DFT results

| crystal | symmetry | functional | width of hyperbolic range [eV] | mean interband ε2 from 800 to 2500 nm |
|---|---|---|---|---|
| TiMoB3 | Cmcm | DFT (r2SCAN) | 0.00 | 43 |
| Ba2Pt3Zn6 | P-62m | DFT (r2SCAN) | 0.00 | 35 |
| Sc4RhGa3 | P4/mmm | DFT (r2SCAN) | 0.00 | 30 |
| Ni3Pt2Zn4 | C2/m | DFT (r2SCAN) | 0.00 | 40 |
| CaIrZnGa | C2/m | DFT (r2SCAN) | 0.00 | 34 |
| SrMg9Pd2 | I4_1/amd | DFT (r2SCAN) | 0.00 | 46 |
| HgBiSb | I4mm | r²SCAN+rVV10 | 0.26 | 20 |
| CaMgAuIn | Cmc2_1 | DFT (r2SCAN) | 0.00 | 33 |
| Ca2Rh5Ga4 | Fmmm | DFT (r2SCAN) | 0.00 | 44 |
| YCo2Si2 | I4/mmm | DFT (r2SCAN) | 0.00 | 31 |
| AgZnGa6 | C2/m | DFT (r2SCAN) | 0.00 | 86 |
| Mg6Pd2Zn | P-3m1 | DFT (r2SCAN) | 0.00 | 37 |
| La2Ni3CuSi4 | P-4m2 | DFT (r2SCAN) | 0.00 | 28 |
| Mg2Zr | Cmcm | DFT (r2SCAN) | 0.00 | 53 |
| La2Pd4AlSi3 | P-4m2 | DFT (r2SCAN) | 0.00 | 32 |
| EuGa | C2/m | DFT (r2SCAN) | 0.00 | 33 |